Calculated properties

Crystal; Space group; Method; Remark; Result
xenotime-type LuAsO4; -; HSE06; -; magnetic moment 0.00 μB/formula unit
LuCu2O4; I41/a; vdW-DF-cx; -; magnetic moment per formula unit 0.00 μB
MnAu4; No. 87; PBEsol; -; total magnetic moment 4.08 μB per formula unit
YRu3AlBi; No. 187; revTPSS; another spin order may be lower; magnetic moment 0.71 μB per formula unit
FeTeBr; No. 160; LDA; not the ground state; total magnetic moment 2.30 μB per formula unit
SrRhF6; No. 148; r2SCAN; -; total spin moment per formula unit 1.00 μB
KCrAs; P4/nmm; r2SCAN; -; magnetic moment 0.00 μB/formula unit
SrPd9P3Te2; P63/mmc; r2SCAN; -; total magnetic moment 0.00 μB per formula unit
PdNi2; No. 15; PW91; another spin order may be lower; net moment per formula unit 1.64 μB
CrN2; No. 187; r2SCAN; -; total spin moment 0.00 μB/formula unit
BaGa2SiS6; No. 1; r²SCAN+rVV10; -; magnetic moment 0.00 μB per formula unit
K14Mn2O9; No. 147; PBE+U; another spin order may be lower; magnetic moment 10.0 μB per formula unit
PuIn; No. 123; LDA; other calculations of this phase find no net moment; net magnetic moment 5.56 μB/formula unit
MnMoO4; No. 15; rVV10; not the ground state; M_tot per f.u. 5.00 Bohr magnetons
Fe2O2(SO4); No. 160; r²SCAN+U; -; net magnetic moment 0.00 μB/formula unit
TiTa6Mo5; Cmmm; r2SCAN; the magnetic order is undecided; net magnetic moment 0.66 μB per formula unit
Pd5CoCu4Bi2; No. 8; PBEsol; another spin order may be lower; magnetic moment 2.08 μB per formula unit
Yb2InSi2; No. 127; r2SCAN; -; net moment per formula unit 0.00 μB
GeSi7; No. 215; r²SCANh; -; total spin moment per formula unit 0.00 μB
Na2Rh2Ga2B; No. 139; r2SCAN; -; total spin moment per formula unit 0.00 μB
HfIn; No. 123; r²SCAN+rVV10; -; net moment per formula unit 0.00 μB
Rb2NaLiSrCa3I12; C2; r²SCAN+rVV10; -; magnetic moment per formula unit 0.00 μB
Cr2IrC; No. 194; r2SCAN; -; net magnetic moment 0.00 μB/formula unit
Re2Se3Te; No. 156; r2SCAN; another spin order may be lower; total spin moment 0.75 μB per formula unit
Mg2GeSiN4; No. 31; r2SCAN; -; M_tot per f.u. 0.00 Bohr magnetons
KTmS2; R-3m; r2SCAN; 4f moments left out; magnetic moment 0.00 μB/formula unit
Cu2SiTe2S; No. 44; r²SCAN+rVV10; -; magnetic moment 0.00 μB/formula unit
Eu6AgIn; No. 187; r2SCAN; another spin order may be lower; magnetic moment per formula unit 46.11 μB
KFeAs3O9; No. 146; r2SCAN; another spin order may be lower; net moment per formula unit 4.03 μB
Tb2Ti2O7; No. 227; r2SCAN; 4f moments left out; net moment per formula unit 0.00 μB
SbVN2Cl2; No. 160; vdW-DF-C09; -; total magnetic moment 0.27 μB/formula unit
K2SrAu4; R-3m; optB88-vdW; -; total spin moment per formula unit 0.00 μB